First-principles data

Within r²SCAN, Ni<sub>8</sub>In<sub>3</sub>AuZn<sub>4</sub> (Immm) (remark: doubtful: the cell and its end members may not have kept one structure) is found to have an energy of mixing from Ni2AuZn and Ni2InZn in the I4/mmm structure of 0.880 meV/atom.